compound, symmetry, method, result
Ba2MgS2Br2, I4/mmm, rev-vdW-DF2, cell volume (14 atoms) 418.7 Å³
ordered Mg0.6Zn0.4O, R-3m, DFT (PBEsol), cell volume (hexagonal axes) 285.0 Å³; number of atoms in the cell 30
Sr2BeO3, C2/c, r2SCAN+rVV10, cell volume 348.2 Å³; number of formula units Z 4
Sn3SbO4F3, R3, DFT (PBEsol), cell volume (hexagonal axes) 564.7 Å³; number of formula units Z 3; volume per atom 17.11 Å³
MgRh2AgB, P4/mmm, SevenNet-l3i5 (machine-learned potential), cell volume (Z = 1) 73.64 Å³
Sn6SiO8, F-43m, rVV10, cell volume 1143 Å³; number of atoms in the cell 60; volume per atom 19.05 Å³
MnFeGaO4, Imma, PBE+U, cell volume 318.9 Å³; number of formula units Z 4; volume per atom 11.39 Å³
Sn2TiTe6, C2/m, rVV10, cell volume (Z = 2) 572.1 Å³
LaNi2Al3, Cmcm, r2SCAN meta-GGA, cell volume 404.2 Å³; number of atoms in the cell 24
CsCaHCl2, P4/mmm, PET-MAD-S 1.6 (machine-learned potential), cell volume (5 atoms) 137.9 Å³; volume per atom 27.57 Å³
Sc2PdAg, Fm-3m, DFT (PBEsol), cell volume 293.2 Å³; number of atoms in the cell 16; volume per atom 18.32 Å³
Ni3Cu, I4/mmm, DFT (PBE), cell volume (Z = 2) 88.99 Å³
BaSrHfZrO6, F-43m, MACE-MPA-0 (machine-learned potential), cell volume 592.7 Å³; number of atoms in the cell 40
Nb3VO8, C222, DFT (PBE), cell volume 281.9 Å³; number of formula units Z 2; volume per atom 11.74 Å³
In2TeS2, R3m, r2SCAN+rVV10, cell volume (hexagonal axes) 408.0 Å³; number of formula units Z 3
PbMgS2, P3m1, AM05, cell volume (Z = 1) 115.6 Å³